r2SCAN+U gives Cs2NiAtO6 [C2/m] a Ni quadrupolar coupling constant CQ (absolute value) of 16.0 MHz, a highest ν_NQR(Ni) of 8.86 MHz, an EFG Vzz (At) of -19.8 ×10²¹ V/m² and an asymmetry parameter η of the At EFG tensor of 0.09.

DFT (r2SCAN) gives intermetallic La2CoNi2 [No. 71] a Co quadrupolar coupling constant CQ (absolute value) of 15.4 MHz, a highest ν_NQR(Co) of 3.23 MHz, an EFG Vzz (Ni) of -2.38 ×10²¹ V/m², an asymmetry parameter η of the Ni EFG tensor of 0.92, a Ni quadrupolar coupling constant CQ (absolute value) of 9.33 MHz and a highest ν_NQR(Ni) of 5.28 MHz.

DFT (r2SCAN) predicts that cobalt nickel arsenide (CoNi5As) [No. 123] has an As quadrupolar coupling constant CQ (absolute value) of 12.9 MHz and a highest ν_NQR(As) of 6.47 MHz.

DFT (r2SCAN) gives intermetallic CaMgZn [No. 129] a Mg quadrupolar coupling constant CQ (absolute value) of 0.665 MHz, a highest ν_NQR(Mg) of 0.199 MHz, an EFG Vzz (Zn) of -0.49 ×10²¹ V/m², an asymmetry parameter η of the Zn EFG tensor of 0.00, a Zn quadrupolar coupling constant CQ (absolute value) of 1.46 MHz and a highest ν_NQR(Zn) of 0.438 MHz.

DFT (r2SCAN) gives Sr2Pt6GeAs [C2/m] a Ge quadrupolar coupling constant CQ (absolute value) of 41.9 MHz, a highest ν_NQR(Ge) of 6.98 MHz, an EFG Vzz (As) of 3.42 ×10²¹ V/m², an asymmetry parameter η of the As EFG tensor of 0.19, an As quadrupolar coupling constant CQ (absolute value) of 25.7 MHz and a highest ν_NQR(As) of 12.9 MHz.

DFT (r2SCAN) gives intermetallic Ca2Rh4ZnGa3 [No. 115] a Zn quadrupolar coupling constant CQ (absolute value) of 2.73 MHz and a highest ν_NQR(Zn) of 0.819 MHz.

DFT (r2SCAN) gives intermetallic TiCu2Zn [No. 123] a Cu quadrupolar coupling constant CQ (absolute value) of 4.43 MHz, a highest ν_NQR(Cu) of 2.22 MHz, an EFG Vzz (Zn) of -0.09 ×10²¹ V/m², an asymmetry parameter η of the Zn EFG tensor of 0.00, a Zn quadrupolar coupling constant CQ (absolute value) of 0.260 MHz and a highest ν_NQR(Zn) of 0.078 MHz.

r2SCAN+rVV10 gives Sc(HCO2)3 [No. 167] a H quadrupolar coupling constant CQ (absolute value) of 0.178 MHz, a highest ν_NQR(H) of 0.136 MHz, an EFG Vzz (C) of 4.54 ×10²¹ V/m², an asymmetry parameter η of the C EFG tensor of 0.66, an EFG Vzz (O) of -12.6 ×10²¹ V/m² and an asymmetry parameter η of the O EFG tensor of 0.61.

DFT (r2SCAN) gives Lu2MnO2Se2 [No. 115] a Mn quadrupolar coupling constant CQ (absolute value) of 16.1 MHz, a highest ν_NQR(Mn) of 4.83 MHz, an EFG Vzz (Se) of 7.68 ×10²¹ V/m² and an asymmetry parameter η of the Se EFG tensor of 0.74.

DFT (r2SCAN) gives ZrNiSi [Pnma] a Ni quadrupolar coupling constant CQ (absolute value) of 8.01 MHz, a highest ν_NQR(Ni) of 4.57 MHz, an EFG Vzz (Si) of 2.55 ×10²¹ V/m² and an asymmetry parameter η of the Si EFG tensor of 0.05.

DFT (r2SCAN) predicts that scandium cobalt boride (ScCoB) [No. 62] has a Co quadrupolar coupling constant CQ (absolute value) of 26.8 MHz, a highest ν_NQR(Co) of 5.73 MHz, an EFG Vzz (B) of -0.57 ×10²¹ V/m², an asymmetry parameter η of the B EFG tensor of 0.63, a B quadrupolar coupling constant CQ (absolute value) of 0.563 MHz and a highest ν_NQR(B) of 0.299 MHz.

r2SCAN+rVV10 predicts that PuICl [No. 156] has a Cl quadrupolar coupling constant CQ (absolute value) of 1.29 MHz and a highest ν_NQR(Cl) of 0.647 MHz.